Formula & Space group & System & Method & Result \\
\hline
CuV6O15 & P1, no. 1 & - & r²SCAN+U & energy above the ground-state hull 17 meV atom⁻¹; density of states at the Fermi energy 0.21 per eV per atom; γ_bare 10.8 mJ/(mol K²); crystallographic density D_x 3.86 g cm⁻³ \\
Sr2CuO2F2 & I4/mmm, no. 139 & - & PBEsol+DMFT & Sommerfeld constant 3.577 mJ/(mol K²) \\
CaBi2O5 & Cmcm, no. 63 & - & r2SCAN & energy above the ground-state hull 84 meV atom⁻¹; cohesive energy (E_coh) 4.20 eV atom⁻¹; density of states at the Fermi energy 0.26 per eV per atom; γ_bare 4.96 mJ/(mol K²); crystallographic density D_x 6.56 g cm⁻³; heat of formation with spin-orbit effects included -1.479 eV atom⁻¹ \\
FeS2I & C2/m, no. 12 & under biaxial strain of +4.5% in the (001) plane & PBEsol+DMFT & Sommerfeld constant 13.088 mJ/(mol K²) \\